Simulation summary

Task: estimate the GAM result for Ti3Nb2AlRu6 (space group C2/m).
Answer: cell volume 356.0 Å³ and number of atoms in the cell 24

Task: estimate the DFT-r2SCAN result for Sr₂PtAuN (space group #123).
Answer: unit-cell volume (5 atoms) 111.3 Å³

Q: What does PET-OMAD-S (machine-learned potential) give for Zr₂RuRh (space group #225)?
A: The unit cell volume (16 atoms) is 272.6 Å³.

Q: What does optB88-vdW give for RbLi2PBr6 (space group R-3)?
A: The unit cell volume (hexagonal axes) is 899.1 Å³ and the number of atoms in the cell is 30.

Q: What does DFT-PBE give for La₂YLuO₆ (space group #6)?
A: The cell volume (Z = 1) is 150.3 Å³ and the volume per atom is 15.04 Å³.

Q: What does r²SCANh give for AuGa₁₅As₁₅I (space group #8)?
A: The unit cell volume is 1489 Å³ and the number of formula units Z is 2.

Task: estimate the DFT-r2SCAN result for 1:2 ordered perovskite barium zinc tantalum oxide.
Answer: conventional cell volume (15 atoms) 206.1 Å³ and volume per atom 13.74 Å³

Task: estimate the SevenNet-0 (machine-learned potential) result for TiZrO₄ (space group #14).
Answer: conventional cell volume 143.8 Å³ and number of atoms in the cell 12